beta-Ga2Se3, Ce on the Ga site, 4a position with (x, y, z) = (0.03, 0.25, 0.5) by r2SCAN with HSE06 band edges -> zero phonon line (electron capture at charge +1) 1.62 eV, relaxation energy (electron capture at charge +1) 0.29 eV, mean phonon energy (electron capture at charge +1) 20 meV, lower bound on the Huang Rhys factor (electron capture at charge +1) 14.1, classical barrier to nonradiative capture (electron capture at charge +1) 1.53 eV, emission peak if radiative (electron capture at charge +1) 1.33 eV
BaSi7P10 (P1, #1), P vacancy defect, 1a position with (x, y, z) = (0.54, 0.17, 0.91) by r2SCAN with HSE06 band edges -> zero phonon line (hole capture at charge 0) 0.74 eV, relaxation energy (hole capture at charge 0) 0.23 eV, mean phonon energy (hole capture at charge 0) 34 meV, lower bound on the Huang Rhys factor (hole capture at charge 0) 6.7, classical barrier to nonradiative capture (hole capture at charge 0) 0.28 eV, emission peak if radiative (hole capture at charge 0) 0.51 eV
berndtite (SnS2) (P-3m1, #164), Ga on the Sn site by r2SCAN+rVV10 with HSE06 band edges -> zero phonon line (electron capture at charge 0) 1.53 eV, relaxation energy (electron capture at charge 0) 0.53 eV, mean phonon energy (electron capture at charge 0) 24 meV, lower bound on the Huang Rhys factor (electron capture at charge 0) 21.8, classical barrier to nonradiative capture (electron capture at charge 0) 0.47 eV, emission peak if radiative (electron capture at charge 0) 0.99 eV
Pt2SnS6 (C2/m, #12), antisite S on the Sn sublattice by r2SCAN+rVV10 with HSE06 band edges (remark: further charges may be stable) -> zero phonon line (electron capture at charge +1) 1.51 eV, relaxation energy (electron capture at charge +1) 0.15 eV, mean phonon energy (electron capture at charge +1) 32 meV, lower bound on the Huang Rhys factor (electron capture at charge +1) 4.6, classical barrier to nonradiative capture (electron capture at charge +1) 3.07 eV, emission peak if radiative (electron capture at charge +1) 1.36 eV